Crystal; Space group; Method; Net moment [μB per formula unit]
Ru1 S1 Sb2; P21/c; r2SCAN meta-GGA; 0.00